Simulation summary

Q: What does DFT-r2SCAN give for Zn2PbSiP4 [I-4]?
A: The total magnetic moment is 0.00 μB/formula unit.